orthorhombic RbCs3OCl2 (#71)
functional: r²SCAN+rVV10
d_NN(Rb–O): 2.70 Å
d_NN(Cs–O): 2.75 Å
d_NN(Cs–Cl): 3.56 Å

cubic InCuPtHf (#216)
functional: DFT-PBEsol
DOS within ~0.4 eV of E_F: 0.360 states/eV per atom

BaSi(BO3)2 (R-3)
functional: DFT-r2SCAN
O c-axis RMS displacement at 298 K: 0.100 Å
rms displacement of O perpendicular to c at 298 K: 0.073 Å

monoclinic Bi2Se3 (#12)
functional: r²SCAN+rVV10
d_NN(Bi–Se): 2.71 Å

rhombohedral CrInO2 (#166)
functional: DFT-PBEsol
DOS within ~0.2 eV of E_F: 0.322 states/eV per atom
mean Fermi speed: 2.467 10⁵ m/s
Voigt–Reuss–Hill shear modulus: 58.07 GPa
Young's modulus E in the Hill approximation: 152.3 GPa
C11: 249.0 GPa
C12: 103.5 GPa

cubic HoNaRbKF6 (#216)
functional: B3LYP
calculated band gap E_g: 7.20 eV

cubic AlIn7As8 (#216), holes in the valence band
functional: r²SCAN+SOC
remark: The undoped crystal's own electrons and holes change the coefficient by 10 μV/K or more up to 10¹⁸ per cm³ at 600 K and up to 10¹⁹ at 900 K, and the second set's often at heavier doping and lower temperature too. Those values, of which some even have their sign reversed, hang on the gap, and on giving electrons and holes the same relaxation time. r2SCAN usually makes a gap too narrow. HSE06 gives these bands a gap of 0.63 eV
600 K Seebeck coefficient when doped to 1e+18 carriers per cubic centimeter: 220 μV K⁻¹
600 K Seebeck coefficient when doped to 1e+19 carriers per cubic centimeter: 373 μV K⁻¹
600 K Seebeck coefficient when doped to 1e+20 carriers per cubic centimeter: 198 μV K⁻¹
600 K Seebeck coefficient when doped to 1e+21 carriers per cubic centimeter: 79 μV K⁻¹

trigonal Al3P2As (#156)
functional: TASK
calculated band gap E_g: 2.25 eV

TaW3Ru2 (Cmmm)
functional: PET-OMat-S (machine-learned potential)
remark: without LO-TO splitting
highest optical phonon frequency at Γ: 216 1/cm

Ti2Ru (P-3m1)
functional: DFT-HSE06
calculated band gap E_g: 0.00 eV

Ga2AlSb3 (I-4m2), C on Sb's site, site 4f at 0 0.5 0.58
functional: r²SCAN+rVV10 with HSE06 band edges
acceptor level (0/1-) above E_v: 0.02 eV
acceptor level (0/1-) below E_c: 1.16 eV

monoclinic CuGeSiP3 (#8), conduction electrons
functional: r²SCAN+SOC
remark: The undoped crystal's own electrons and holes change the coefficient by 10 μV/K or more up to 10²⁰ per cm³ at 300 K, up to 10²⁰ at 600 K and up to 10²⁰ at 900 K, and the second set's often at heavier doping and lower temperature too. Those values hang on the overlap, and on giving electrons and holes the same relaxation time. r2SCAN can close a real gap. HSE06 gives these bands a gap of 0.37 eV
peak τ-scaled power factor σS²/τ at 600 K under the constraint abs(S) ≥ 100 μV K⁻¹: 37 ×10¹⁰ W/(m K² s)

Cu2AlBS4 (I-4), at 600 K
functional: DFT-r2SCAN
lattice thermal conductivity: 3.2 W/(m K)
κ_L (isotopically pure): 3.2 W/(m K)
κ_L at 100 nm grain size: 1.9 W/(m K)
lattice contribution to the thermal diffusivity: 1.3 mm²/s
C_V/V: 2.43 MJ/(m³ K)
specific-heat-weighted anharmonic phonon linewidth in percent of frequency: 4.5

tetragonal Ho4Si2O7S3 (#141)
functional: DFT-r2SCAN
number of 5d electrons per holmium atom in filled states: 1.4
normalized first moment of the occupied Ho 5d projected density of states about the VBM: -4.07 eV
number of 3p electrons per silicon atom in filled states: 0.9
normalized first moment of the occupied Si 3p projected density of states about the VBM: -6.43 eV
number of 2p electrons per oxygen atom in filled states: 5.0
normalized first moment of the occupied O 2p projected density of states about the VBM: -4.80 eV

Ca4RuIn (C2/c)
functional: DFT-r2SCAN
EFG tensor eigenvalue V_zz for Ru: 2.70 ×10²¹ V/m²
EFG asymmetry parameter η at the Ru site: 0.82
size of the Ru NMR quadrupolar coupling C_Q: 30.0 MHz
highest Ru NQR frequency: 8.18 MHz
EFG tensor eigenvalue V_zz for In: -7.64 ×10²¹ V/m²
EFG asymmetry parameter η at the In site: 0.20

orthorhombic TaMo2TiSi4 (#25)
functional: SevenNet-0 (machine-learned potential)
ΔH_f: -0.52 eV/atom